First-principles data

Calculations on P-3m1 Ta2C(01-11) covered by I4/mcm W5Si3(101) with r²SCAN+rVV10 yield a work of interfacial separation of 4.56 J m⁻², a minimum interfacial distance of 2.15 Å and a work function of W5Si3 minus that of Ta2C of 0.20 eV. Calculations on Ba2AgAu3Al4 (P-4m2) with r²SCAN (remark: metallic, and in good metals electrons carry most of the heat) yield a B/G of 3.29, a longitudinal wave velocity of 3.53 km/s, a sound velocity v_T (shear mode) of 1.64 km/s, an average speed of sound of 1.85 km/s, a Debye temperature (Θ_D) of 194 K and a minimum lattice thermal conductivity of 0.47 W/m-K. Calculations on Zr3C2Sb (P6_3/mmc) with r²SCAN yield an unscreened Drude plasma frequency ħω_p of 4.70 eV, a minimum unscreened plasma energy over polarizations of 3.07 eV, a lowest volume plasmon energy E_p of 18.90 eV, a plasmonic quality factor −ε_1/ε_2 at 633 nm of 0.35, a solar-weighted absorptance of an optically thick sample of 42 % and a VLT (10 nm film) of 34 %. Calculations on MgTeO4 (Cmmm) with r²SCAN yield a specific isochoric heat capacity c_v at T = 298 K of 0.492 J/(g K). With r²SCAN, we obtain for the 99Ru Mössbauer spectrum of V5Ru6Ge (P2/m) an average isomer shift relative to Ru metal of -0.07 mm/s. Calculations on SrVO3 (I4/mcm) with r²SCAN+U yield a formation enthalpy of -3.0 eV atom⁻¹. With r²SCAN, we obtain for Sc6Ag2CO (Fm-3m) an unscreened Drude plasma frequency ħω_p of 2.20 eV, a lowest volume plasmon energy E_p of 5.21 eV, a solar-weighted absorptance of an optically thick sample of 55 %, a VLT (10 nm film) of 30 % and an avg. Im ε_inter for λ from 800 to 2500 nm of 16. With r²SCAN+rVV10, we obtain for Y3InO (Ama2) a Re(ε) at 633 nm of -2.2 and an imaginary part of the relative permittivity at 633 nm of 14. With PBEsol, we obtain for Rb2LaAgI6 (P-3m1) a calculated energy gap of 2.3 eV. Calculations on ordered MgSb0.5As1.5 (Cmc2_1) (at p = 1 GPa) with HSE06 yield a calculated minimum direct energy gap of 1.423 eV. With r²SCAN, we obtain for La5YAg6 (Cmmm) an elastic modulus c11 of 82.7 GPa, an elastic modulus c12 of 38.1 GPa, an elastic modulus c13 of 48.7 GPa, an elastic modulus c22 of 83.8 GPa, an elastic modulus c23 of 48.5 GPa and an elastic modulus c33 of 74.2 GPa. Calculations on KAgPtF6 (P-31c) with r²SCAN with spin–orbit coupling yield a r²SCAN energy gap with spin-orbit interaction of 2.33 eV. Calculations on Bi2Se3 (R-3m) with DEVSIM, from AMSET on HSE06's bands (remark: with a gap too narrow to bar tunnelling) yield a NMOS drive current of 501 μA/μm. Calculations on Ba2Co(SeO3)2Cl2 (Pnnm) with r²SCAN+U yield a u_rms(O) along a at 298 K of 0.116 Å, an rms displacement of O along the b axis at 298 K of 0.123 Å and an O c-axis RMS displacement at 298 K of 0.111 Å. With r²SCAN, we obtain for the (001) surface of BaIn2O4 (Pnma) a specific surface energy of 1.0 J m⁻². Calculations on ZnIn2Te2Se2 (P1) (at 300 K) with r²SCAN+rVV10 yield a lattice heat conductivity of 4.3 W/m-K, an isotopically pure lattice thermal conductivity of 4.3 W/m-K, a κ_L at 100 nm grain size of 2.3 W/m-K, a lattice component of thermal diffusivity of 3.2 mm²/s, a volumetric heat capacity at constant volume of 1.33 MJ/(m³ K) and a heat-capacity-weighted anharmonic linewidth-to-frequency ratio in percent of 1.1.